Calculations on the Ge vacancy (VGe) in orthorhombic CoGeTe [Pbca, orthorhombic] (under the most favorable growth conditions for the defect) with r2SCAN with HSE06 band edges (remark: further charges may be stable) yield a formation energy (charge -1, Fermi level at VBM) of 2.38 eV and a formation energy (charge -2, Fermi level at VBM) of 3.18 eV.